{"formula": "Al2 Ca2 Se5", "sg": "P3̄m1, No. 164", "case": "+1.5% biaxial strain in the (0001) plane", "xc": "MACE-MPA-0+D3(BJ) (machine-learned potential)", "lowest zone-center optical phonon frequency (negative if imaginary) [cm⁻¹]": 33.07}
{"formula": "Li1 Sr6 Tl1", "sg": "I4/mmm, No. 139", "xc": "r2SCAN", "electronic density of states N(E_F) with SO coupling [per eV per atom]": 0.50}
{"formula": "F6 Ga1 Li1 Tl2", "sg": "P3̄m1, No. 164", "case": "neutral Ga-on-Tl antisite defect, 30-atom cell, from the pure elements", "xc": "HSE06", "remark": "doubtful: it includes the strain energy of another functional's geometry", "ΔE_f [eV]": 0.8}
{"formula": "Au4 Ge4 Sr3", "sg": "Immm, No. 71", "xc": "r2SCAN", "absorptive part of the interband relative permittivity at 3 eV": 10, "absorptive part of the interband relative permittivity at 5 eV": 7.4}